First-principles data

Formula & Space group & Case & Method & Binding energy relative to the valence band maximum [eV] & Core-level ΔE_b [eV] & Initial-state term of the binding energy shift ΔE_B [eV] & Screening contribution to the core-level shift [eV] \\
\hline
AsS2 & P21, #4 & As 3d core electrons, reference: arsenic, in space group 166 & r2SCAN meta-GGA & 41.88 & 0.18 & -0.47 & 0.65 \\